CoCu<sub>3</sub> (Pm-3m) (parallel magnetic moments) was studied in HSE06, where its magnetic moment equals 0.46 μB per atom.